First-principles data

When rock-salt ZrN (space group Fm-3m, cubic) (under uniaxial strain of -2.4% in the [001] direction) is calculated with DFT-r2SCAN, the theoretical density is 7.361 g/cm^3, the mean nearest-neighbor separation is 2.238 Å, the smallest first-neighbour distance of zirconium is 2.238 Å, the longest Zr bond length in the first coordination shell is 2.303 Å and the avg. transverse strain ε_T is 0.431 %. When unstrained ZrN (B1, Fm-3m) is measured, the density is 7.3 g/cm³ (X-ray).
When CsTl4Sb2 (space group Cmmm, orthorhombic) is calculated with r²SCAN+rVV10, the interband contribution to ε_2 at 0.5 eV is 20, the interband contribution to ε_2 at 0.75 eV is 25, the interband contribution to ε_2 at 1 eV is 32, the interband contribution to ε_2 at 1.25 eV is 27, the interband contribution to ε_2 at 1.5 eV is 27 and the interband contribution to ε_2 at 2 eV is 20.
When In2N (space group P6_3mc, hexagonal) (keeping the Sc2N lattice) is calculated with HSE12, the lowest zone-centre optic mode frequency (negative when imaginary) is 30.71 cm-1.
When double perovskite Y2CoMnO6 (evaluated at temperature T = 300 K) is calculated with r²SCAN+U, the lattice thermal conductivity κ_L of an individual 100 nm crystallite along the a axis is 4.2 W/(m K), the lattice thermal conductivity along the b axis within a single 100 nm grain is 4.3 W/(m K) and the c-axis lattice thermal conductivity of a single 100 nm grain is 4.4 W/(m K).
When LiMg2AlTe4 (space group I-42m, tetragonal) is calculated with G₀W₀@r²SCAN, the calculated direct–fundamental quasiparticle gap difference (G₀W₀, electron–hole interaction neglected) is 0.00 eV.
When LiNpO2(AsO4) (space group P-1, triclinic) is calculated with r²SCAN+U, the V_zz at the Li nucleus is -0.081 ×10²¹ V/m², the quadrupole asymmetry parameter for lithium is 0.94, the abs(C_Q) for Li is 0.078 MHz, the Li NQR frequency ν_NQR (highest line) is 0.044 MHz, the V_zz at the As nucleus is -1.35 ×10²¹ V/m² and the quadrupole asymmetry parameter for arsenic is 0.10.
When p-type carriers in CdGeO3 ilmenite is calculated with r²SCAN + spin-orbit coupling, the maximum PF/τ at 300 K is 42 ×10¹⁰ W/(m K² s), the maximum PF/τ at 600 K is 52 ×10¹⁰ W/(m K² s) and the maximum PF/τ at 900 K is 56 ×10¹⁰ W/(m K² s).
When osmium-189 Mössbauer spectra of LuOsB4 (space group Pbam, orthorhombic) is calculated with DFT-r2SCAN, the Os IS (vs. 189Ir source) is 0.13 mm/s.
We ran r²SCAN+rVV10 on the cubic HfC(100)/trigonal Mg3Sb2(0001) interface (remark: this method failed a lab check: work of separation) and found that its work of interfacial separation is 1.39 J m-2.
We ran DFT-r2SCAN on ErBO3 (space group C2/c, monoclinic) and found that its dimensionless Fröhlich hole–phonon coupling constant is 6.37 and its effective LO phonon energy ħω_LO is 71 meV.
We ran r²SCAN+U on CoAl2O4 (space group Fd-3m, cubic) (remark: without scattering by spins) and found that its BTE-calculated LTC along the a axis at 300 K using r2SCAN+U is 30.69 W/(m K), its b-axis κ_L at 300 K from the phonon BTE with r2SCAN+U is 30.69 W/(m K), its lattice thermal conductivity along the c axis at 300 K (BTE, r2SCAN+U) is 30.69 W/(m K), its largest principal value of the r2SCAN+U BTE lattice thermal conductivity tensor at 300 K is 30.69 W/(m K) and its average lattice thermal conductivity of the isotopically pure crystal at 300 K (BTE, r2SCAN+U) is 30.76 W/(m K).
When Nb2O2(Se2O5)(SeO3)2 (space group Pc, monoclinic) is calculated with DFT-r2SCAN, the hole effective mass along the c axis is 1.2 m_e and the hole effective mass along the b axis is 9.4 m_e.